compound	symmetry	method	states at the Fermi level [per eV per atom]
Sc8C3ON3	R-3m	r2SCAN	0.45
Sr2Pd6GaSn	C2/m	r2SCAN	0.33
Sr3InBi3	Pnma	r2SCAN+rVV10	0.011
MnFePt14	Amm2	r2SCAN	1.22